Simulation summary

PBE+D3(BJ) gives Na₂CdPb in No. 216 a unit-cell volume (16 atoms) of 392.0 Å³.
r²SCAN gives Ga6As5N in P31m a unit-cell volume of 244.5 Å³ and a number of formula units Z of 1.
r²SCAN gives MgPt₂Al₂ in No. 164 a unit-cell volume (5 atoms) of 83.10 Å³.
PET-OMat-S (machine-learned potential) predicts that MgZn2S2Se in F222 has a unit-cell volume (24 atoms) of 535.0 Å³.